DFT results

| crystal | symmetry | method | result |
|---|---|---|---|
| AgYCaS3 | P2_1/m | DFT (PBEsol) | unit cell volume 256.6 Å³; number of formula units Z 2; volume per atom 21.39 Å³ |
| AgLaOS | P3m1 | PET-OMat-S (machine-learned potential) | cell volume (Z = 1) 89.23 Å³; volume per atom 22.31 Å³ |
| Al2Mn2Si | P-3m1 | MACE-MPA-0 (machine-learned potential) | conventional cell volume 72.04 Å³; number of atoms in the cell 5 |
| ZnNb5 | P-62m | optB86b-vdW | unit-cell volume (6 atoms) 106.6 Å³ |